First-principles data

Gd2O6S in C2/c, no. 15
functional: DFT (r2SCAN)
theoretical band-gap energy: 4.8 eV

C40 TaSi2 in P6222, at 300 K
functional: DFT (r2SCAN)
remark: metallic, and in good metals electrons carry most of the heat; the lattice part leaves out scattering by electrons, so may be too high
electronic thermal conductivity κe at 300 K estimated using the Wiedemann-Franz law: 25 W/m·K
a-axis lattice thermal conductivity: 17 W/m·K
lattice contribution to the b-axis thermal conductivity: 17 W/m·K
κph ∥ c: 23 W/m·K
measured: thermal conductivity 21.8 W/(m K) (298 K)

Ga2Zn15Ca2 in R-3m, no. 166
functional: DFT (r2SCAN)
principal EFG component Vzz at the Ca site: 0.27 ×10²¹ V/m²
(Vxx − Vyy)/Vzz at the Ca site: 0.00
modulus of the calcium nuclear quadrupole coupling e²Qq/h: 0.264 MHz
highest-frequency Ca NQR line: 0.057 MHz
principal EFG component Vzz at the Ga site: -6.49 ×10²¹ V/m²
(Vxx − Vyy)/Vzz at the Ga site: 0.00

Pt5La in P6/mmm, no. 191
functional: DFT (r2SCAN)
remark: metallic, and in good metals electrons carry most of the heat
electronic thermal conductivity κe at 300 K estimated using the Wiedemann-Franz law: 33 W/m·K
B/G ratio: 2.54
speed of longitudinal sound waves: 4.24 km s⁻¹
S-wave velocity VS: 2.15 km s⁻¹
Debye-averaged speed of sound: 2.41 km s⁻¹
θD: 271 K
minimum lattice contribution to the thermal conductivity: 0.68 W/m·K

GaZn3Ca in I4mm, no. 107
functional: AM05
N(E) within ~0.4 eV of EF: 0.402 states/eV per atom

quadruple perovskite calcium copper titanate
functional: DFT (r2SCAN)
mass density: 5.06 g/cc
decomposition energy (negative if stable): 11 meV/atom
cohesive energy: 5.91 eV atom⁻¹

CrMgPb2O6 in I4/m, no. 87
functional: hybrid DFT (HSE06)
remark: doubtful
theoretical band-gap energy: 0.3 eV

AgFe(CO3)2 in R-3, at 300 K
functional: r²SCAN+U
median group velocity of heat-carrying phonons along the direction of lowest thermal conductivity: 1.7 km s⁻¹
median τ of heat-carrying phonons along the direction of lowest κ: 11 ps